Na2CaUS4 (space group I-4m2); r2SCAN shifted to the HSE06 gap; refractive index at 589 nm (across c): 2.26; refractive index at 589 nm (along c): 2.24
NaLiCO3 (space group P1), (010) face, Na termination above O and, on the other side, Li termination above 2 Li; r2SCAN; mean surface energy: 0.64 J/m²; filled surface states above valence top: 0.57 eV; mean tensile surface stress averaged over directions: 0.7 N/m
CuN4O10 (space group P2_1/m); r2SCAN+rVV10; formation energy: -0.33 eV/atom
ordered PbS0.6Se0.4 (space group R-3m), uniaxially strained by -3% along [0001]; r2SCAN; lattice constant a: 4.326 Å; lattice constant c: 50.87 Å; density: 7.794 g/cm³; mean distance to the nearest neighbour: 3.011 Å; shortest distance from S to its first shell of neighbours: 2.988 Å; longest distance from S to its first shell of neighbours: 2.992 Å